Cd4ZnO5 (I4), holes; r2SCAN + spin-orbit coupling (remark: The undoped crystal's own electrons and holes change the coefficient by 10 μV/K or more up to 10¹⁹ per cm³ at 300 K, up to 10²⁰ at 600 K and up to 10²⁰ at 900 K, and the second set's often at heavier doping and lower temperature too. Those values, of which some even have their sign reversed, hang on the gap, and on giving electrons and holes the same relaxation time. r2SCAN usually makes a gap too narrow. HSE06 gives these bands a gap of 1.05 eV); Seebeck coefficient at 600 K (doping 1e+18 per cm³): -83 μV/K; Seebeck coefficient at 600 K (doping 1e+19 per cm³): 19 μV/K; Seebeck coefficient at 600 K (doping 1e+20 per cm³): 381 μV/K; Seebeck coefficient at 600 K (doping 1e+21 per cm³): 237 μV/K
monoclinic AlNbO4 (C2/m), holes; HSE06 + spin-orbit coupling (remark: The holes are so heavy that they may hop rather than move in bands, which the calculation assumes); highest power factor over relaxation time (300 K): 14 ×10¹⁰ W/(m K² s); highest power factor over relaxation time (600 K): 17 ×10¹⁰ W/(m K² s); highest power factor over relaxation time (900 K): 18 ×10¹⁰ W/(m K² s)